Compound  Space group  Case  Functional  Result
cubic SnIrCoMn  F$\bar{4}$3m  -  r2SCAN meta-GGA  theoretical bandgap energy 0.00 eV
triclinic Rh$_{15}$FeO$_{24}$  P1  -  r2SCAN+U  net magnetization 0.00 Bohr magnetons per atom
orthorhombic AuAg$_2$PS$_4$  Fmm2  -  r2SCAN meta-GGA  theoretical smallest direct gap 1.74 eV; theoretical band gap with SOC 1.37 eV
Ba(O2)2  P21/c  (010) surface, ending in O over O and Ba, from the bulk band edges  HSE06 hybrid DFT  surface electron affinity χ 4.03 eV
wolframite-type gallium tantalate  -  V$_{\mathrm{Ga}}$, in the growth environment that most promotes this defect  r2SCAN with HSE06 band edges  formation energy E$_f$ of the defect with charge +2 for a Fermi level at the top of the valence band 3.64 eV; formation energy E$_f$ of the defect with charge +1 for a Fermi level at the top of the valence band 4.88 eV; formation energy E$_f$ of the defect with charge -1 for a Fermi level at the top of the valence band 7.65 eV; formation energy E$_f$ of the defect with charge -3 for a Fermi level at the top of the valence band 10.55 eV
orthorhombic GaCuSeS  I2$_1$2$_1$2$_1$  -  r2SCAN meta-GGA  mean Bader effective charge Q$_B$ of Cu 0.48 e; mean Bader effective charge Q$_B$ of Ga 1.18 e; mean Bader effective charge Q$_B$ of Se -0.75 e; mean Bader effective charge Q$_B$ of S -0.91 e
BiIn2SbTe6  Pm  -3% biaxial strain in the (001) plane  HSE06+D3(BJ)  theoretical min. direct gap 0.561 eV
orthorhombic Y$_2$BaGeN$_4$  Cmcm  -  r2SCAN meta-GGA  bulk modulus B 134 GPa